First-principles data

crystal & space group & method & result \\
\hline
Sn$_4$ZnAg$_3$Ca$_2$ & P$\bar{4}$m2, #115 & r2SCAN meta-GGA & zz component of the Ca electric-field-gradient tensor in its principal axis system 1.34 ×10²¹ V/m²; η of the EFG at Ca 0.14; absolute value of the nuclear quadrupole coupling constant of calcium 1.32 MHz; max. NQR freq. (Ca) 0.282 MHz; zz component of the Zn electric-field-gradient tensor in its principal axis system -1.84 ×10²¹ V/m²; η of the EFG at Zn 0.00 \\
MoMgCa$_2$O$_6$ & P2$_1$/c, #14 & r2SCAN meta-GGA & zz component of the Ca electric-field-gradient tensor in its principal axis system -2.07 ×10²¹ V/m²; η of the EFG at Ca 0.19; absolute value of the nuclear quadrupole coupling constant of calcium 2.04 MHz; max. NQR freq. (Ca) 0.435 MHz; zz component of the Mg electric-field-gradient tensor in its principal axis system -0.29 ×10²¹ V/m²; η of the EFG at Mg 0.28 \\